Computed values

rhombohedral Pd3Na8As (space group R3m) by r2SCAN, for the best-conducting or the mean polarisation → Epl of the lowest plasmon mode (best-conducting or average polarization) 6.90 eV